Computed values

SrCaAt$_{4}$ (P2/m, #10)
functional: r²SCAN+rVV10
cell volume V: 273.2 Å³
number of formula units Z: 1

Ca2SrWO6 (C2/m)
functional: r2SCAN
cell volume V (Z = 2): 280.6 Å³

Sb2Te3Se2 (Cm)
functional: SevenNet-l3i5+D3(BJ) (machine-learned potential)
remark: doubtful: it relaxed to a cell whose proportions differ from the given one's by over 8%
cell volume V (14 atoms): 442.3 Å³
volume per atom: 31.60 Å³

Mg$_{2}$HgZn$_{5}$Se$_{8}$ (P3m1, #156)
functional: SevenNet-0 (machine-learned potential)
cell volume V: 404.7 Å³
number of atoms in the cell: 16

Ag$_{6}$Au$_{2}$Te$_{3}$S (C2, #5)
functional: r²SCAN+rVV10
cell volume V (48 atoms): 1062 Å³
volume per atom: 22.13 Å³

HfMoSi (Pnma, #62)
functional: PBEsol
cell volume V: 194.0 Å³
number of atoms in the cell: 12

IrPtGa$_{2}$ (P4/mmm, #123)
functional: r2SCAN
cell volume V: 57.48 Å³
number of atoms in the cell: 4

TiWRu$_{3}$Co$_{2}$Ni (I2$_{1}$2$_{1}$2$_{1}$, #24)
functional: PBEsol
cell volume V (Z = 4): 401.7 Å³

IrPdCuGa (F$\bar{4}$3m, #216)
functional: r2SCAN
cell volume V (Z = 4): 215.3 Å³

MgSiO$_{2}$(TeO$_{3}$) (P$\bar{1}$, #2)
functional: r²SCAN+rVV10
cell volume V: 206.9 Å³
number of atoms in the cell: 16

Cd2Hg2SSe2Te (Amm2)
functional: vdW-DF-C09
cell volume V: 470.7 Å³
number of formula units Z: 2

tetragonal YSi$_{2}$
functional: HSE06
cell volume V: 229.2 Å³
number of formula units Z: 4

TiNi$_{4}$H (P4/m, #83)
functional: r2SCAN
cell volume V (Z = 4): 232.6 Å³

IrCuAl3 (P3m1)
functional: PET-OMat-S (machine-learned potential)
cell volume V: 77.76 Å³
number of formula units Z: 1
volume per atom: 15.55 Å³

TiNbAlC (P-6m2)
functional: r2SCAN
cell volume V: 227.5 Å³
number of atoms in the cell: 16

Ba$_{2}$CrS$_{4}$ (I4/mmm, #139)
functional: r2SCAN
cell volume V (Z = 2): 348.6 Å³

BaPdLiGa (R3m, #160)
functional: PET-OMat-S (machine-learned potential)
cell volume V (hexagonal axes, Z = 3): 304.4 Å³

LiGa (Fd$\bar{3}$m, #227)
functional: RPBE
cell volume V (16 atoms): 258.3 Å³

Rb2MnOsH6 (P-3m1)
functional: r²SCAN+rVV10
cell volume V: 158.3 Å³
number of atoms in the cell: 10

CaHI (P4/nmm)
functional: HSE06+D3
cell volume V (Z = 2): 144.9 Å³

La8RuIrPt2 (P2/m)
functional: r2SCAN
cell volume V (Z = 1): 397.0 Å³

NaLiThF$_{6}$ (P4$_{2}$nm, #102)
functional: r2SCAN
cell volume V: 262.3 Å³
number of atoms in the cell: 18
volume per atom: 14.57 Å³

CuP$_{2}$S$_{6}$ (C2/c, #15)
functional: r2SCAN
cell volume V: 766.4 Å³
number of atoms in the cell: 36
volume per atom: 21.29 Å³

Si$_{2}$CGe (I$\bar{4}$2d, #122)
functional: PBEsol
cell volume V (Z = 4): 237.1 Å³